First-principles data

According to r2SCAN + spin-orbit coupling, MgMo3S4 (P-1) has a hole-band spin splitting of 0.00 meV, a valence-band linear Rashba/Dresselhaus spin-splitting coefficient of 0.00 eV Å, a CB spin splitting of 0.00 meV and a spin-splitting strength α in the conduction band of 0.00 eV Å.
At the r2SCAN+rVV10 level, C6H4CuN5 (P-1) shows an energy above hull (E$_{hull}$) of 272 meV atom⁻¹, an E$_{coh}$ of 5.11 eV per atom and a density of 2.19 g cm⁻³.